First-principles data

According to DFT-HSE06, TlSrTaO4 in Cmcm, no. 63 has a cell volume of 418.0 Å³ and a number of formula units Z of 4.
According to optB86b-vdW, CaIn2F8 in P2_1/c, no. 14 has a cell volume (Z = 2) of 328.0 Å³ and a volume per atom of 14.91 Å³.
According to PET-OMat-S (machine-learned potential), Zr2TeSe in Pmc21 has a cell volume of 183.4 Å³ and a number of formula units Z of 2.
At the PET-OMAD-S (machine-learned potential) level, Ga2AlPAs2 in Cm, no. 8 shows a cell volume (12 atoms) of 262.6 Å³.
At the DFT-PBEsol level, TaTiN2 in Imm2, no. 44 shows a cell volume of 80.56 Å³ and a number of atoms in the cell of 8.
At the PBE0 level, tetragonal RbH2PO4 shows a cell volume of 426.6 Å³ and a number of atoms in the cell of 32.
According to DFT-r2SCAN, Sc3Mn8Al in P1, no. 1 has a cell volume (Z = 1) of 198.1 Å³.
According to DFT-HSE06, Hf3Ru4In in C2/m, no. 12 has a cell volume (Z = 2) of 265.4 Å³ and a volume per atom of 16.59 Å³.